Calculated properties

[r2SCANh] monoclinic Y3Bi8InTa4O28 (space group P2/m, #10): net magnetization = 0.00 μ_B/atom
[r²SCAN] tetragonal YMg2Si2 (space group P4/mmm, #123), (001) facet: surface energy γ = 1.11 J m-2
[r²SCAN] Ti2V4Si3C3 (space group C2/c): atomic volume = 11.7 A^3/atom
[r2SCAN+rVV10 shifted to the HSE06 gap] CdZn2PBr3 (space group Pm): calculated absorption onset relative to the band gap = 0.32 eV, direct absorption edge (α = 10 μm⁻¹) = 3.91 eV, optical absorption coefficient for vertical transitions at a wavelength of 589 nm = 0.00 per μm, η_max of an ideal 0.5 μm thick solar cell (direct transitions only) = 6.2 %
[r²SCAN] YZn2Ga (space group Cmcm): shear modulus = 45 GPa, Young modulus = 114 GPa
[OFR2] Ag2HgGeSe2Te2 (space group P1) (remark: doubtful: it includes the strain energy of another functional's geometry): formation energy = -0.10 eV atom⁻¹
[r²SCAN] TaPd5Pt2 (space group Pbam): EFG tensor eigenvalue Vzz for Ta = 10.4 ×10²¹ V/m², magnitude of the Ta quadrupole coupling constant = 794 MHz, highest ν_NQR(Ta) = 169 MHz
[r²SCAN] ThIr5 (space group P6/mmm): EFG tensor eigenvalue Vzz for Th = 30.7 ×10²¹ V/m², Th quadrupolar asymmetry parameter ηQ = 0.00, magnitude of the Th quadrupole coupling constant = 2308 MHz, highest ν_NQR(Th) = 692 MHz